First-principles data

formula & space group & case & method & magnetic moment [μB/atom] \\
\hline
ε-Cu3Sb & - & - & DFT-r2SCAN & 0.00 \\
Rb2HgU3Se8 & P1, No. 1 & - & r²SCAN+rVV10 & 0.14 \\
Sr3RuFe2O9 & P-3m1, No. 164 & -1% biaxial strain in the (11-20) plane & DFT-HSE06 & 0.80 \\
MgW2O6 & Pmn21, No. 31 & - & r²SCAN+U & 0.00 \\
Sc2Rh & I4/mmm, No. 139 & - & DFT-r2SCAN & 0.37 \\
MnCu14Au & Amm2, No. 38 & - & DFT-r2SCAN & 0.00 \\
FeCo4Ga3 & R-3m & - & DFT-r2SCAN & 0.00 \\
ordered Hf0.25Ti0.75 & P6/mmm, No. 191 & - & DFT-r2SCAN & 0.00 \\